First-principles data

SrCaAs2P4 (P1)
functional: HSE
volume of the unit cell: 180.2 Å³
number of atoms in the cell: 8

AgAsO2 (P21/m)
functional: SevenNet-0 (machine-learned potential)
unit cell volume: 130.0 Å³
number of formula units Z: 2

LiCu3TiS4 (P-43m)
functional: revPBE
unit cell volume: 173.4 Å³
number of formula units Z: 1

SrNi4Ga2 (I4/mcm)
functional: MACE-MPA-0 (machine-learned potential)
unit cell volume: 431.4 Å³
number of formula units Z: 4